Computed values

compound, space group, functional, result, observed
C6H7O3F, P1, HSE06, computed least direct gap 6.84 eV; computed band gap with spin-orbit coupling 6.77 eV, -
NaTlCa2Cl6, R3, HSE06, computed least direct gap 5.30 eV; computed band gap with spin-orbit coupling 5.06 eV; computed least direct gap with spin-orbit coupling 5.06 eV, -
Sr2MgWO6, Fm-3m, HSE06, computed least direct gap 4.41 eV; computed band gap with spin-orbit coupling 4.31 eV; computed least direct gap with spin-orbit coupling 4.31 eV, "Sr2MgWO6 (I4/m): optical gap = 3.6 eV (onset of absorption, approximate)"
NaCu3ZrTe4, P-43m, HSE06, computed least direct gap 2.80 eV; computed band gap with spin-orbit coupling 2.24 eV; computed least direct gap with spin-orbit coupling 2.77 eV, -
Cr2Pu5S12, C2/m, HSE06, computed least direct gap 0.74 eV, -
C18H38FeN14Ni, P-1, HSE06, computed least direct gap 5.35 eV, -
PbSn2TeSe2, Pnma, HSE06, computed least direct gap 0.86 eV, -
NaBa3RuO6, R-3c, HSE06, computed least direct gap 2.95 eV, -
TcP2O7, P21, r2SCAN, computed least direct gap 2.24 eV, -
Li6O2(O2), C2/m, r2SCAN, computed least direct gap 4.51 eV, -
Cs3Mn2Br7, I4/mmm, HSE06, computed least direct gap 4.62 eV, -
Te8Se, C2, HSE06, computed least direct gap 1.01 eV, -